When rhombohedral CoGa2TiO6 (R3, rhombohedral) is calculated with r2SCAN+U, the magnetic moment is 0.00 μB per formula unit.

When orthorhombic LaMnFeCrN4 (Pmm2, orthorhombic) is calculated with DFT (r2SCAN), the total magnetic moment is 0.00 μB/formula unit.

We ran DFT (r2SCAN) on triclinic Gd3Au5O12 (P-1, triclinic) (remark: the magnetic order is undecided) and found that its magnetic moment per formula unit is 0.00 μB.

When MgCo2NiC (P4/mmm) is calculated with DFT (r2SCAN), the magnetic moment is 0.00 μB per formula unit.

We ran DFT (r2SCAN) on Na7AgPd4Te7Se (Cm) and found that its total spin moment is 0.00 μB/formula unit.

When monoclinic NiCu4Al5 (C2/m, monoclinic) is calculated with DFT (r2SCAN), the total magnetic moment per formula unit is 0.00 μB.

We ran DFT (r2SCAN) on SrZnGaSi5As2 (P3m1) and found that its magnetic moment per formula unit is 0.00 μB.

We ran rev-vdW-DF2 on orthorhombic Fe2CoNi5 (Pmmm, orthorhombic) (remark: another spin order may be lower) and found that its total moment μ_tot is 10.27 μB per formula unit.